| Compound | measured | Functional | Remark | Result |
|---|---|---|---|---|
| rhombohedral diindium trioxide | In2O3 (Ia-3): electronic permittivity 3.95, refractive index 1.95 (at 1250 nm) | DFT-r2SCAN | - | high-frequency dielectric constant 4.47; ionic dielectric constant 7.64; index of refraction (n) 2.12; refractive index anisotropy (Δn) 0.053; R (below Eg) 0.128; electronic polarizability volume 8.17 Å³ per formula unit |
| amorphous Y39Si33Al28 oxide | - | r2SCAN+rVV10 | a learned potential made the glass | average Al Born effective charge Z* 2.73 e; average O Born effective charge Z* -1.96 e; average Si Born effective charge Z* 3.19 e; average Y Born effective charge Z* 3.66 e |